Calculated properties

Within DFT-r2SCAN, Ba₂O₆PaPr (space group P2₁/c, monoclinic) (remark: 4f levels left out) is found to have a hull distance of 0.0 meV atom⁻¹ and a ρ of 6.96 g cm⁻³.

Al substituting for Zn (site 3 of 4) in Mg3Zn4Se7 (space group R3m) (25% Al) was studied in DFT-HSE06, where its calculated gap between the highest occupied and lowest unoccupied levels equals 0.000 eV.

Carbon at the phosphorus position in ordered In₀.₅Al₀.₅P (space group I4̄2d, tetragonal) was studied in r2SCAN with HSE06 band edges, where its charge-state transition level (0/1-) referenced to the VBM equals 0.05 eV and its charge-state transition level (0/1-) under the CBM equals 2.30 eV.

C₁₄H₁₁EuN₂O₁₁ (space group P1̄, triclinic) was studied in r2SCAN+rVV10, where its hull distance equals 160 meV atom⁻¹, its energy of cohesion equals 5.31 eV/atom and its ρ equals 2.34 g cm⁻³.

Within r2SCAN on a learned potential's paths, Nb migration by the vacancy mechanism in Nb5Si3 (space group I4/mcm) (path: the easiest) is found to have an activation barrier for hopping of 0.87 eV.

Within DFT-r2SCAN, amorphous Zr66Ni34 (remark: a learned potential made the glass) is found to have a mass density of 7.13 g cm⁻³.

MgAgAs (space group Pnma) was studied in DFT-r2SCAN, where its ρ equals 6.06 g cm⁻³, its energy relative to the most stable decomposition products equals 97 meV atom⁻¹, its energy of cohesion equals 2.83 eV/atom and its DOS at the Fermi level equals 0.01 per eV per atom.

Within DFT-r2SCAN, FeGeNi (space group F4̄3m, cubic) is found to have a B0 of 146 GPa.

Within DFT (LDA), C₃₀H₁₂O₄ (space group P1̄, triclinic) (at 8 GPa) is found to have a conduction-band effective mass of 1.81 m_e.

a-Ni₀.₇₈Hf₀.₂₂ was studied in DFT-r2SCAN (remark: a learned potential made the glass; some cells are partly ordered), where its phonon heat capacity Cv(100 K) in the harmonic approximation equals 0.181 J g⁻¹ K⁻¹, its phonon heat capacity Cv(150 K) in the harmonic approximation equals 0.230 J g⁻¹ K⁻¹, its phonon heat capacity Cv(200 K) in the harmonic approximation equals 0.254 J g⁻¹ K⁻¹, its phonon heat capacity Cv(250 K) in the harmonic approximation equals 0.267 J g⁻¹ K⁻¹, its phonon heat capacity Cv(300 K) in the harmonic approximation equals 0.275 J g⁻¹ K⁻¹ and its phonon heat capacity Cv(400 K) in the harmonic approximation equals 0.283 J g⁻¹ K⁻¹.

Within DFT-r2SCAN, Mn2Fe3Pt2Co (space group Pmm2) (remark: doubtful: it relaxed to a cell whose proportions differ from the given one's by over 8%; without LO-TO splitting) is found to have a top zone-centre optical mode of 309 cm-1.

Within r2SCAN+rVV10, CrGeSe₃ (space group R3̄, rhombohedral) (at 600 K) is found to have a lattice thermal conductivity along the a axis of 9.2 W/mK, a κph ∥ b of 9.2 W/mK and a lattice thermal conductivity along [001] of 1.0 W/mK.

Ce₆O₁₂W (space group R3̄, rhombohedral) was studied in r2SCAN+U, where its per-atom electron population of the occupied O(2p) states equals 4.8 and its occupied O 2p band centre relative to EF equals -4.25 eV.

PtIn3 (space group Cmcm) was studied in DFT-r2SCAN, where its E_form equals -0.41 eV/atom.

Within HSE06 + SOC, electron carriers in O₁₂PRbS₂Sb₂ (space group P1̄, triclinic) is found to have a Seebeck coefficient α for a doping density of 1e+18/cm³ at 600 K of -674 μV/K, a Seebeck coefficient α for a doping density of 1e+19/cm³ at 600 K of -475 μV/K, a Seebeck coefficient α for a doping density of 1e+20/cm³ at 600 K of -279 μV/K and a Seebeck coefficient α for a doping density of 1e+21/cm³ at 600 K of -105 μV/K.

Cd₂Cs (space group Imma, orthorhombic) was studied in DFT-r2SCAN, where its optical dielectric constant (real part, 633 nm) equals 0.96 and its imaginary dielectric function ε2(633 nm) equals 13.